According to r2SCAN+rVV10, trigonal C$_4$Ge$_2$Si$_3$Sn$_3$ in P3m1, #156 has a unit-cell volume of 202.6 Å³ and a number of formula units Z of 1. According to GGA-PBE, Pd8PI in P-4 has a unit-cell volume (Z = 1) of 165.7 Å³. According to r2SCAN+rVV10, PtI2 in C2/m has a unit-cell volume (6 atoms) of 201.6 Å³ and a volume per atom of 33.60 Å³. At the rVV10 level, monoclinic Br$_2$Sb$_2$SeTe in Pm, #6 shows a unit-cell volume (Z = 1) of 194.0 Å³. According to r2SCAN+U+rVV10, orthorhombic Mn$_2$O$_8$V$_3$ in Pca2$_1$, #29 has a unit-cell volume (Z = 4) of 570.4 Å³. At the MACE-MPA-0 (machine-learned potential) level, rhombohedral InS$_6$Y$_3$ in R3, #146 shows a unit-cell volume (hexagonal axes) of 744.8 Å³ and a number of formula units Z of 3. At the MACE-MPA-0 (machine-learned potential) level, orthorhombic Al$_3$In$_2$P$_5$ in Imm2, #44 shows a unit-cell volume of 458.0 Å³ and a number of atoms in the cell of 20. According to HSE, rhombohedral C$_2$V$_2$Zr in R-3m, #166 has a unit-cell volume (hexagonal axes, 15 atoms) of 173.3 Å³. According to HSE12s, orthorhombic Au$_4$BaSr in Immm, #71 has a unit-cell volume of 331.0 Å³, a number of formula units Z of 2 and a volume per atom of 27.59 Å³. According to HSE, spinel cadmium indium oxide in Fd-3m, #227 has a unit-cell volume of 776.7 Å³ and a number of atoms in the cell of 56. At the r2SCAN+D4 level, Si2(CN2)N2 in Aea2 shows a unit-cell volume (28 atoms) of 366.0 Å³. According to Stillinger-Weber (force field), Cd4S3Se in P-43m has a unit-cell volume of 204.2 Å³ and a number of formula units Z of 1. According to PET-OMAD-S (machine-learned potential), orthorhombic B$_2$NP in Pmc2$_1$, #26 has a unit-cell volume of 68.78 Å³, a number of formula units Z of 2 and a volume per atom of 8.597 Å³. At the GGA-PBEsol level, orthorhombic CrPd$_2$Pt$_8$W in Fmmm, #69 shows a unit-cell volume of 704.5 Å³, a number of atoms in the cell of 48 and a volume per atom of 14.68 Å³. At the r²SCAN level, tetragonal IrSiV$_6$ in P-4m2, #115 shows a unit-cell volume (16 atoms) of 209.9 Å³. At the MACE-MPA-0 (machine-learned potential) level, tetragonal Ni$_2$ScTi in P4/mmm, #123 shows a unit-cell volume of 59.56 Å³ and a number of formula units Z of 1.